{"compound": "stannite CdCu2GeSe4", "system": "-3.6% (001) biaxial strain, out-of-plane dimension fixed", "method": "DFT-r2SCAN", "average nearest-neighbor distance ⟨d_NN⟩ [Å]": 2.379, "min. Se–1NN distance [Å]": 2.347, "largest Se–ligand distance in the first coordination shell [Å]": 2.590}
{"compound": "(110) Sn4AgSe5 surface", "space_group": "I4/m", "system": "d_slab = 13.0 Å", "method": "DFT-r2SCAN", "average nearest-neighbor distance ⟨d_NN⟩ [Å]": 2.750, "vertical distance between the film's topmost and bottommost nuclei [Å]": 11.38, "minimum interatomic distance [Å]": 2.669}